Formula	Symmetry	Functional	Result
CaY$_2$Ga$_2$	P4/mbm	r2SCAN	reflectance at a wavelength of 450 nm 36 %; reflectance at a wavelength of 550 nm 57 %; reflectance at a wavelength of 633 nm 63 %; reflectance at a wavelength of 650 nm 62 %
SrNi$_6$Sn$_6$	Immm	r2SCAN	reflectance at a wavelength of 450 nm 47 %; reflectance at a wavelength of 550 nm 47 %; reflectance at a wavelength of 633 nm 49 %; reflectance at a wavelength of 650 nm 49 %
AgCuAl4	P4/mcc	HSE06	average volume per atom 16.2 Å³/atom
ordered CdSe$_{0.8}$Te$_{0.2}$	R3m	HSE06	unit cell dimension a 4.403 Å; unit-cell parameter c 53.98 Å; theoretical density 5.527 g cm⁻³; average nearest-neighbor distance 2.675 Å; shortest Se–X distance (X in the first shell) 2.653 Å; maximum distance from Se to its first-shell neighbors 2.681 Å